{"formula": "VRu₃ intermetallic", "sg": "Pm3̄m", "xc": "PET-OMat-S (machine-learned potential)", "unit cell volume (4 atoms) [Å³]": 54.87}
{"formula": "ScNi₄Zn₈ intermetallic", "sg": "I4/mmm", "xc": "DFT (r2SCAN)", "unit cell volume [Å³]": 346.6, "number of formula units Z": 2}
{"formula": "Nb4Pd3PtSi8", "sg": "I-42m", "xc": "DFT (PBEsol)", "unit cell volume (32 atoms) [Å³]": 476.6}
{"formula": "Cu₂Al₃ intermetallic", "sg": "P3̄m1", "xc": "DFT (PBEsol)", "unit cell volume (Z = 1) [Å³]": 72.60}
{"formula": "ThCu₂Si₂ (thorium copper silicide)", "sg": "I4/mmm", "xc": "r2SCAN+rVV10", "unit cell volume [Å³]": 163.8, "number of formula units Z": 2}
{"formula": "MgZn₂As₂ (magnesium zinc arsenide)", "sg": "P3̄m1", "xc": "hybrid DFT (HSE06)", "unit cell volume (5 atoms) [Å³]": 96.25}
{"formula": "HfTa₃Nb₂C₃ (hafnium tantalum niobium carbide)", "sg": "P3m1", "xc": "DFT-LDA", "unit cell volume (Z = 1) [Å³]": 123.2, "volume per atom [Å³]": 13.69}
{"formula": "ordered Sn₀.₅Si₀.₅O₂", "sg": "Cmmm", "xc": "MACE-MPA-0 (machine-learned potential)", "unit cell volume (12 atoms) [Å³]": 122.6}